Calculations on GeInSbSe (No. 156) with rev-vdW-DF2 yield a unit cell volume of 118.3 Å³, a number of atoms in the cell of 4 and a volume per atom of 29.56 Å³.

With r²SCAN, we obtain for Ge$_3$Si$_2$C (No. 156) a unit-cell volume of 218.4 Å³, a number of formula units Z of 2 and a volume per atom of 18.20 Å³.

With LC-ωPBE, we obtain for InAl$_4$AsPSb$_3$ (No. 8) a cell volume (20 atoms) of 516.9 Å³.

With r2SCAN+rVV10, we obtain for GaSn$_2$O$_3$(BO$_3$) (No. 14) a unit cell volume of 477.2 Å³, a number of formula units Z of 4 and a volume per atom of 11.93 Å³.

With r2SCAN+D3(BJ), we obtain for NbOClBr$_2$ (No. 5) a cell volume V of 505.4 Å³ and a number of formula units Z of 4.

Calculations on In2Al3N5 (I-4m2) with GGA-PBEsol yield a volume of the conventional unit cell of 245.7 Å³ and a number of atoms in the cell of 20.

With r²SCAN, we obtain for TaSi$_2$C$_2$Sn (No. 156) a volume of the unit cell (Z = 1) of 85.55 Å³.

Calculations on HfZrTiN$_3$ (No. 44) with vdW-DF-C09 yield a cell volume of 132.1 Å³ and a number of atoms in the cell of 12.

Calculations on C11b NbSi2 (I4/mmm) with GGA-PBE yield a cell volume V of 89.27 Å³ and a number of atoms in the cell of 6.

Calculations on MgCdZnTe$_3$ (No. 156) with GGA-PBEsol yield a cell volume (6 atoms) of 191.0 Å³ and a volume per atom of 31.84 Å³.

With optB86b-vdW, we obtain for La2PtZnN (P4/mmm) a unit-cell volume (Z = 1) of 102.6 Å³.

With GGA-PBEsol, we obtain for VMnFeMg (No. 131) (remark: doubtful) a unit cell volume (8 atoms) of 100.6 Å³.